We ran r²SCAN on LiZrRhSi in F-43m, #216 and found that its volume per atom is 15 Å³ per atom.
When CB electrons in Ba6TeSe2S3 in C2/m, #12 is calculated with r2SCAN + SOC, the S at carrier concentration 1e+18 cm⁻³ and T = 300 K is -499 uV/K, the S at carrier concentration 1e+19 cm⁻³ and T = 300 K is -303 uV/K, the S at carrier concentration 1e+20 cm⁻³ and T = 300 K is -128 uV/K and the S at carrier concentration 1e+21 cm⁻³ and T = 300 K is -31 uV/K.
When Sr2MgCu in Cmmm is calculated with r²SCAN, the volume per atom is 31 Å³ per atom.
When CdBeTe2 in I-42d, #122 (at T = 300 K) is calculated with r2SCAN+rVV10, the frequency at 50% cumulative lattice thermal conductivity for 100 nm grains is 45 cm-1 and the frequency at 90% cumulative lattice thermal conductivity for 100 nm grains is 127 cm-1.
We ran r2SCAN+U on La2CoPdO6 in P21/c, #14 and found that its Co NQCC (absolute value) is 88.3 MHz and its highest ν_NQR(Co) is 18.8 MHz.
We ran r²SCAN on MgPdCu in Cm, #8 and found that its bare Drude plasma energy is 6.43 eV, its unscreened plasma energy (minimum over polarisation directions) is 4.95 eV, its lowest-energy plasmon is 9.13 eV, its localized surface plasmon resonance quality factor −ε1/ε2 at 633 nm is 0.73, its solar absorptance at zero transmittance is 30 % and its visible transmittance T_vis at a film thickness of 10 nm is 33 %.
When Ra2Pd2Au in Cmcm, #63 is calculated with Eliashberg theory (on r2SCAN's linear response, with PBEsol's spin-orbit correction), the r2SCAN electronic specific heat coefficient γ, including any spin-orbit correction is 6.42 mJ/(mol K²), the anisotropic Migdal–Eliashberg critical temperature Tc (r²SCAN, SOC-corrected where applicable) is 0.0 K, the r2SCAN electron-phonon coupling constant λ including any spin-orbit correction is 0.26, the isotropic Eliashberg Tc (r2SCAN, SOC-corrected where applicable) is 0.0 K, the product λ⟨ω²⟩ of EPC constant and mean square phonon frequency is 21 meV² and the logarithmic average phonon frequency ω_log in r2SCAN, including any spin-orbit correction is 7.1 meV.
When BaFe(BO3)2 in P-1, #2 is calculated with r2SCAN+U, the elastic tensor component C11 is 202 GPa, the elastic tensor component C12 is 66.6 GPa, the elastic tensor component C13 is 67.0 GPa, the elastic tensor component C22 is 211 GPa, the elastic tensor component C23 is 73.1 GPa and the elastic tensor component C33 is 96.4 GPa.
We ran r2SCAN+rVV10 on C7H6Cu2I2N2 in P21/c and found that its distance to the convex hull is 178 meV per atom, its cohesive energy per atom is 4.74 eV atom⁻¹, its ρ is 3.33 g/cm^3 and its energy of formation including the spin-orbit interaction is -0.067 eV atom⁻¹.
When TaNb5Ru6 in Immm is calculated with r²SCAN, the elastic tensor component C44 is 90.4 GPa, the elastic tensor component C55 is 108 GPa and the elastic tensor component C66 is 80.5 GPa.
We ran r²SCAN on Ba2YCu4O8 in Cmmm, #65 (remark: without LO-TO splitting) and found that its highest phonon wavenumber at q = 0 (without LO–TO splitting) is 613 cm-1.
When TaIr6Ni2 in C2/m, #12 is calculated with GGA-PBEsol, the volume per atom is 14 Å³ per atom.
We ran GGA-PBEsol on Ru2Cu in P63/mmc, #194 and found that its near-Fermi-level density of states (DOS, window half-width ≈ 0.2 eV) is 1.148 states/eV per atom, its direction-averaged Drude plasma frequency is 6.862 eV, its ħω_p,ab is 7.384 eV, its Drude plasma frequency for light polarized along c is 5.676 eV, its orientationally averaged ρλ figure of merit is 5.192 10⁻¹⁶ Ω m² and its ρλ perpendicular to the c-axis is 4.451 10⁻¹⁶ Ω m².
When CaMnTeO6(11-21) surface in P312, #149 (a half layer of O termination above a half layer of CaO2, a half layer of O and MnTe, from the bulk band edges) is calculated with HSE, the CBM depth below vacuum is 4.5 eV.
When MgPdF4 in Cmmm, #65 is calculated with r²SCAN, the average Bader volume of Mg is 4.6 Å^3, the average Bader volume of Pd is 14.5 Å^3 and the average Bader volume of F is 14.0 Å^3.
When AuGeTe3 in C2/m is calculated with r2SCAN+rVV10, the Vzz(Ge) is -1.33 ×10²¹ V/m², the Ge NQCC (absolute value) is 6.30 MHz and the highest ν_NQR(Ge) is 1.05 MHz.